Simulation summary

Rb$_2$MgMnF$_6$ (No. 225), Ca atom occupying a Mg lattice site (Ca$_{Mg}$), 1 out of 4; PBEsol; substitution energy: -0.77 eV
Cu$_2$HgGeS$_2$Te$_2$ (No. 42), Mg atom occupying a Cu lattice site (Mg$_{Cu}$), 1 out of 8; r2SCAN; substitution energy: -1.36 eV
cinnabar mercuric telluride, Ca atom occupying a Hg lattice site (Ca$_{Hg}$), 1 out of 12; r2SCAN; substitution energy: -2.80 eV
ordered Si$_{0.5}$Ge$_{0.375}$Sn$_{0.125}$ (No. 5), Sb atom occupying a Sn lattice site (Sb$_{Sn}$), 1 out of 6; LDA (remark: doubtful); substitution energy: 0.38 eV
Cs$_2$Pt$_3$Se$_4$ (No. 69), P atom occupying a Se lattice site (P$_{Se}$), 1 out of 16; HSE06; substitution energy: 1.13 eV
Fe2AgS3 (Cmce), Cd substituting for Ag, 1 in 4; vdW-DF (remark: doubtful: it includes the strain energy of another functional's geometry); substitution energy: -0.38 eV
ScIn$_3$Al$_4$N$_8$ (No. 156), Pb atom occupying an In lattice site (Pb$_{In}$) (site 3 of 3), 1 out of 9; LDA (remark: doubtful: it includes the strain energy of another functional's geometry); substitution energy: 2.29 eV
HfSe (No. 109), Bi atom occupying a Hf lattice site (Bi$_{Hf}$), 1 out of 18; SevenNet-l3i5+D3(BJ) (machine-learned potential); substitution energy: 3.87 eV